Simulation summary

| compound | symmetry | method | result |
|---|---|---|---|
| Cr-Ni-Pt compound Cr₂NiPt₅ | I4/mmm | DFT-r2SCAN | unit-cell volume (16 atoms) 228.5 Å³; volume per atom 14.28 Å³ |
| zirconium titanium telluride (ZrTiTe₄) | P2/m | r2SCAN+D3(BJ) | unit-cell volume 173.0 Å³; number of formula units Z 1; volume per atom 28.83 Å³ |